Crystal & Space group & Method & Result \\
\hline
Mg2Pt4AlGa3 & C2 & PBEsol & cell volume V 662.1 Å³; number of formula units Z 4; volume per atom 16.55 Å³ \\
RhPdAs & P4/nmm, tetragonal & PET-MAD-S 1.6 (machine-learned potential) & cell volume V 93.33 Å³; number of formula units Z 2; volume per atom 15.56 Å³ \\
Ti4Ir3 & P6_3/m, hexagonal & PET-OMAD-S (machine-learned potential) & cell volume V 211.2 Å³; number of atoms in the cell 14 \\
Y4Pt6ZnPdCd4 & Cm, monoclinic & r2SCAN & cell volume V 642.1 Å³; number of formula units Z 2 \\